Simulation summary

1. Sr2TiReO6 (Fm-3m, cubic): DFT-PBEsol volume of the unit cell 477.3 Å³, number of atoms in the cell 40
2. Sn2CSi5 (Cmm2, orthorhombic): DFT-PBEsol volume of the unit cell (Z = 2) 323.4 Å³
3. Ca4Zn3 (Fmmm, orthorhombic): DFT-r2SCAN volume of the unit cell 774.3 Å³, number of formula units Z 4
4. Ti (Fm-3m): DFT-PBE volume of the unit cell 69.60 Å³, number of atoms in the cell 4
5. SrAuGe3 (I4mm, tetragonal): WC volume of the unit cell (Z = 2) 214.5 Å³
6. Ba4Zn2N2SbAs (Pm, monoclinic): DFT-HSE06 volume of the unit cell 275.0 Å³, number of formula units Z 1
7. SrCaZr2O6 (P4/mmm): rigid-ion Morse (force field) volume of the unit cell 142.0 Å³, number of formula units Z 1, volume per atom 14.20 Å³
8. Ba2TaO3N (I4mm, tetragonal): DFT-r2SCAN volume of the unit cell (14 atoms) 229.2 Å³
9. Cu2CdGeTe4 (I-4, tetragonal): DFT-r2SCAN volume of the unit cell (Z = 2) 460.0 Å³, volume per atom 28.75 Å³
10. CuMgZnTe3 (C2/m, monoclinic): r²SCAN+rVV10 volume of the unit cell (48 atoms) 1324 Å³
11. CuZnO2 (Pmc2_1, orthorhombic): DFT-PBE volume of the unit cell (Z = 2) 97.33 Å³
12. AlB2-type HfB2 (P6/mmm): DFT-PBE volume of the unit cell 29.83 Å³, number of atoms in the cell 3, volume per atom 9.944 Å³